Simulation summary

compound; symmetry; case; theory; V0 (LDA) [Å³ per atom]; E_f (LDA) [eV atom⁻¹]
BaMg2P2; I4/mmm, no. 139; compare: structure; LDA; 22.56; -0.958